cubic AlB₃P₄ (space group P4̄3m) by GGA-PBEsol => average linear CTE at 300 K 3.285 10⁻⁶/K, overall Grueneisen parameter (T = 300 K) 0.649, Cp at 300 K 136.72 J/(mol K), 298.15 K entropy 108.00 J/(mol K)
rhombohedral CaBi₂SeS₃ (space group R3m) by PET-MAD, harmonic (on a structure that the potential relaxed and DFT didn't) => MLIP ratio of the top to the bottom of the first phonon gap (1 if gapless) 1, MLIP zero-point energy E_ZPE 27.2 meV per atom, MLIP vibrational entropy S_vib at 298 K 265.3 J/(mol K), lattice specific heat Cv at 298 K (harmonic phonons, ML potential) 165.9 J/(mol K)
cubic perovskite rubidium magnesium fluoride (RbMgF3) by PET-OMAD-S (machine-learned potential) => average linear CTE at 300 K 20.17 10⁻⁶/K, overall Grueneisen parameter (T = 300 K) 1.600, Cp at 300 K 112.85 J/(mol K), 298.15 K entropy 128.55 J/(mol K)
cubic Na₂AuSn (space group F4̄3m) by PET-OMAD-S (machine-learned potential) => lowest ω_opt(Γ) (< 0 if imaginary) 69.18 1/cm, average linear CTE at 300 K 36.56 10⁻⁶/K, overall Grueneisen parameter (T = 300 K) 2.505, Cp at 300 K 104.16 J/(mol K), 298.15 K entropy 175.36 J/(mol K)
Hf2Cd (space group I4/mmm) by PET-OMAD-S (machine-learned potential) => 298.15 K entropy 131.55 J/(mol K)
AlB2-type hafnium diboride (HfB2) (space group P6/mmm) by GGA-PBEsol => 298.15 K entropy 41.67 J/(mol K); vs observed: standard entropy 10.2 cal/(mol K) (298 K)
chalcopyrite GaAlAs₂ (space group I4̄2d) by PET-OMAD-S (machine-learned potential) => lowest ω_opt(Γ) (< 0 if imaginary) 77.33 1/cm, average linear CTE at 300 K 4.431 10⁻⁶/K, overall Grueneisen parameter (T = 300 K) 0.524, Cp at 300 K 91.24 J/(mol K), 298.15 K entropy 124.88 J/(mol K)
rhombohedral Gd₈O₅N₄H₂ (space group R3m) by a learned potential, harmonic, on a structure that the potential relaxed and DFT didn't => MLIP ratio of the top to the bottom of the first phonon gap (1 if gapless) 1.04, MLIP zero-point energy E_ZPE 67.0 meV per atom, MLIP vibrational entropy S_vib at 298 K 431 J/(mol K)